First-principles data

[hybrid DFT (HSE06)] MgPb2ZnTe4 (Pmm2, no. 25): average volume per atom = 38.9 Å^3/atom
[GLLB-SC] cadmium dichloride (R-3m, no. 166), two-dimensional structure, number of layers: 1: electron effective mass = 0.55 m_0
[DFT (r2SCAN)] Ag8Ir8O27 (P-4m2): crystallographic density Dx = 9.19 g/cm³, formation energy with respect to competing phases = 19 meV per atom, atomisation energy per atom = 4.23 eV per atom, total density of states (TDOS) at EF = 0.65 per eV per atom
[r2SCAN + SOC] VMnRu2 (P4/mmm, no. 123): V orbital moment for magnetization along the c axis = 0.006 Bohr magnetons, Ru orbital moment for magnetization along the c axis = -0.009 Bohr magnetons, orbital contribution to the V magnetic moment with spins oriented along the a axis = 0.003 Bohr magnetons, orbital contribution to the Ru magnetic moment with spins oriented along the a axis = -0.017 Bohr magnetons